We ran r2SCAN meta-GGA on FeCoPtNi (I-4m2) and found that its cell volume V is 98.31 Å³ and its number of atoms in the cell is 8.
When B33 HfPt (Cmcm) is calculated with LAK, the unit cell volume is 153.1 Å³ and the number of atoms in the cell is 8.
When monoclinic Ga2AlAs3 (Cm, #8) is calculated with DFT (PBEsol), the conventional cell volume is 546.6 Å³, the number of atoms in the cell is 24 and the volume per atom is 22.78 Å³.
We ran r2SCAN+rVV10 on tetragonal BaIr2B2 (I4/mmm, #139) and found that its cell volume (Z = 2) is 175.3 Å³.